First-principles data

BaCo2GeO6 [R-3c] / r2SCAN+U / cell volume V (hexagonal axes, 60 atoms) 781.8 Å³
cubic Rb8K8Na7InAl8F48 [Fm-3m, #225] / DFT-r2SCAN / cell volume V 4506 Å³ / number of atoms in the cell 320
hexagonal boron monophosphide [P-6m2, #187] / optB88-vdW / cell volume V 65.34 Å³ / number of atoms in the cell 4
CrRuIrAl [F-43m] / DFT-r2SCAN / cell volume V 213.6 Å³ / number of formula units Z 4
monoclinic Mn12Ge5 [C2/m, #12] / DFT-r2SCAN / cell volume V (Z = 2) 500.8 Å³
Sn6Si3Ge [R3m] / r2SCAN+rVV10+SOC / cell volume V (hexagonal axes, 30 atoms) 860.9 Å³
tetragonal Au4Si [I-42m, #121] / DFT (LDA) / cell volume V 172.4 Å³ / number of formula units Z 2 / volume per atom 17.24 Å³
InGaAl2As2Sb2 [C2] / DFT-PBE / cell volume V 901.0 Å³ / number of formula units Z 4
cubic Co7Ag [Fm-3m, #225] / DFT-HSE06 / cell volume V 408.7 Å³ / number of formula units Z 4 / volume per atom 12.77 Å³
rhombohedral molybdenum(IV) selenide [R3m, #160] / HSE06+D3 / cell volume V (hexagonal axes) 169.4 Å³ / number of atoms in the cell 9
HfGeTiSiO8 [I-4m2] / SevenNet-l3i5 (machine-learned potential) / cell volume V 267.6 Å³ / number of formula units Z 2
cubic vanadium(II) oxide / DFT-r2SCAN / cell volume V 78.32 Å³ / number of atoms in the cell 8 / volume per atom 9.790 Å³
hexagonal YAg3Si2 [P6/mmm, #191] / MACE-MPA-0 (machine-learned potential) / cell volume V (Z = 1) 114.9 Å³
rhombohedral ZnIn4P4S [R3m, #160] / r2SCAN+rVV10 / cell volume V (hexagonal axes, Z = 3) 732.9 Å³
orthorhombic Ba8Ag3Au2 [Cmmm, #65] / DFT-r2SCAN / cell volume V 1043 Å³ / number of formula units Z 2 / volume per atom 40.12 Å³
Sr2TiSnO6 [P4/mmm] / DFT-PBEsol / cell volume V (Z = 1) 126.8 Å³
tetragonal MgSnO2 [P4mm, #99] / PBE+D3(BJ) / cell volume V 68.37 Å³ / number of atoms in the cell 4
rhombohedral Sc3Al2N5 [R-3m, #166] / DFT-r2SCAN / cell volume V (hexagonal axes) 303.8 Å³ / number of formula units Z 3
tetragonal Sr2SeF2 [I4/mmm, #139] / DFT-PBEsol / cell volume V (Z = 2) 201.8 Å³
orthorhombic Sr5In2Bi6 [Pbam, #55] / r2SCAN+rVV10 / cell volume V 921.7 Å³ / number of atoms in the cell 26
tetragonal NbRu5PtAl5 [I-4m2, #119] / MS0 / cell volume V (24 atoms) 329.0 Å³ / volume per atom 13.71 Å³
cubic Hf3P4 [I-43d, #220] / MS1 / cell volume V (Z = 4) 473.2 Å³
cubic Ca3AsBr3 [Pm-3m, #221] / optB88-vdW / cell volume V (7 atoms) 205.3 Å³
monoclinic RbKAuAs [P21/m, #11] / rev-vdW-DF2 / cell volume V (Z = 2) 248.5 Å³